When InScYN3 [I4mm] (+1.5% equibiaxial strain in (110)) is calculated with PET-OMat-S (machine-learned potential), the elastic strain energy is 4.948 meV/atom and the avg. in-plane stress (+ = tension) is 3.862 GPa.